Computed values

crystal; symmetry; functional; result
La2AlSi; Pmc21; r2SCAN meta-GGA; "electrons per atom (filled shells, La 5d) 2.1; band centre from the Fermi level (filled shells, La 5d) -1.51 eV; electrons per atom (filled shells, La 4f) 0.1; band centre from the Fermi level (filled shells, La 4f) -1.23 eV; electrons per atom (filled shells, Al 3p) 2.1; band centre from the Fermi level (filled shells, Al 3p) -1.90 eV"
Tb2Rh3Si5; C2/c; r2SCAN meta-GGA; "electrons per atom (filled shells, Tb 5d) 2.3; band centre from the Fermi level (filled shells, Tb 5d) -3.09 eV; electrons per atom (filled shells, Rh 4d) 8.4; band centre from the Fermi level (filled shells, Rh 4d) -3.61 eV; electrons per atom (filled shells, Si 3p) 2.7; band centre from the Fermi level (filled shells, Si 3p) -4.13 eV"
Y2AgGa9; P4/mmm; r2SCAN meta-GGA; "electrons per atom (filled shells, Y 4d) 2.4; band centre from the Fermi level (filled shells, Y 4d) -2.73 eV; electrons per atom (filled shells, Ag 4d) 9.7; band centre from the Fermi level (filled shells, Ag 4d) -5.62 eV; electrons per atom (filled shells, Ga 4s) 1.1; band centre from the Fermi level (filled shells, Ga 4s) -6.06 eV"
V4GaAl4; I4/mmm; r2SCAN meta-GGA; "electrons per atom (filled shells, V 3d) 4.0; band centre from the Fermi level (filled shells, V 3d) -1.89 eV; electrons per atom (filled shells, Ga 4s) 1.0; band centre from the Fermi level (filled shells, Ga 4s) -7.48 eV; electrons per atom (filled shells, Ga 4p) 2.4; band centre from the Fermi level (filled shells, Ga 4p) -4.41 eV"
MgFeVMo3O14; P2_1; r2SCAN+U; "electrons per atom (filled shells, Fe 3d) 5.6; band centre from the valence band top (filled shells, Fe 3d) -5.57 eV; electrons per atom (filled shells, V 3d) 2.9; band centre from the valence band top (filled shells, V 3d) -2.65 eV; electrons per atom (filled shells, Mo 4d) 3.3; band centre from the valence band top (filled shells, Mo 4d) -4.13 eV"
TlYPuCl6; P-31c; r2SCAN+U; "electrons per atom (filled shells, Pu 6d) 0.9; band centre from the valence band top (filled shells, Pu 6d) -5.94 eV; electrons per atom (filled shells, Pu 5f) 6.0; band centre from the valence band top (filled shells, Pu 5f) -0.37 eV; electrons per atom (filled shells, Cl 3p) 5.4; band centre from the valence band top (filled shells, Cl 3p) -5.66 eV"
K2SeS2; Cmc2_1; r2SCAN+rVV10; "electrons per atom (filled shells, K 3p) 6.0; band centre from the valence band top (filled shells, K 3p) -13.57 eV; electrons per atom (filled shells, Se 4p) 4.1; electrons per atom (filled shells, S 3p) 4.8; band centre from the valence band top (filled shells, S 3p) -2.19 eV"
Y2Co2SnC; Immm; r2SCAN meta-GGA; "electrons per atom (filled shells, Sn 5p) 3.2; band centre from the Fermi level (filled shells, Sn 5p) -3.10 eV; electrons per atom (filled shells, C 2p) 3.3; band centre from the Fermi level (filled shells, C 2p) -4.13 eV"
TiPd12Ag3; P4/mmm; r2SCAN meta-GGA; "electrons per atom (filled shells, Ti 3d) 2.6; band centre from the Fermi level (filled shells, Ti 3d) -2.61 eV; electrons per atom (filled shells, Pd 4d) 9.3; band centre from the Fermi level (filled shells, Pd 4d) -2.48 eV; electrons per atom (filled shells, Ag 4d) 9.8; band centre from the Fermi level (filled shells, Ag 4d) -4.27 eV"
Ta5Ga3B; P6_3/mcm; r2SCAN meta-GGA; "electrons per atom (filled shells, B 2p) 2.5; band centre from the Fermi level (filled shells, B 2p) -3.62 eV"
PdPt4; Immm; r2SCAN meta-GGA; "electrons per atom (filled shells, Pd 4d) 9.2; band centre from the Fermi level (filled shells, Pd 4d) -2.83 eV; electrons per atom (filled shells, Pt 5d) 8.9; band centre from the Fermi level (filled shells, Pt 5d) -3.34 eV"
KTe3O6F; R-3; r2SCAN meta-GGA; "electrons per atom (filled shells, K 3p) 6.0; band centre from the valence band top (filled shells, K 3p) -11.72 eV; electrons per atom (filled shells, Te 5s) 1.4; band centre from the valence band top (filled shells, Te 5s) -8.32 eV; electrons per atom (filled shells, Te 5p) 1.9; band centre from the valence band top (filled shells, Te 5p) -4.44 eV"
Pd6GeAs2; P-62m; r2SCAN meta-GGA; "electrons per atom (filled shells, As 4s) 1.7; band centre from the Fermi level (filled shells, As 4s) -11.89 eV; electrons per atom (filled shells, As 4p) 3.5; band centre from the Fermi level (filled shells, As 4p) -4.75 eV"
Ru2ZrSi; Fm-3m; r2SCAN meta-GGA; "electrons per atom (filled shells, Ru 4d) 7.5; band centre from the valence band top (filled shells, Ru 4d) -3.00 eV; electrons per atom (filled shells, Zr 4d) 3.0; band centre from the valence band top (filled shells, Zr 4d) -3.57 eV; electrons per atom (filled shells, Si 3p) 2.7; band centre from the valence band top (filled shells, Si 3p) -4.65 eV"
Ti6NiTe2; P-62m; r2SCAN meta-GGA; "electrons per atom (filled shells, Ti 3d) 3.1; band centre from the Fermi level (filled shells, Ti 3d) -1.57 eV; electrons per atom (filled shells, Ni 3d) 8.7; band centre from the Fermi level (filled shells, Ni 3d) -2.81 eV; electrons per atom (filled shells, Te 5s) 1.6; band centre from the Fermi level (filled shells, Te 5s) -13.37 eV"
Sc6IrSb2; P-62m; r2SCAN meta-GGA; "electrons per atom (filled shells, Sc 3d) 1.9; band centre from the Fermi level (filled shells, Sc 3d) -1.84 eV; electrons per atom (filled shells, Ir 5d) 8.1; band centre from the Fermi level (filled shells, Ir 5d) -3.07 eV; electrons per atom (filled shells, Sb 5s) 1.6; band centre from the Fermi level (filled shells, Sb 5s) -10.11 eV"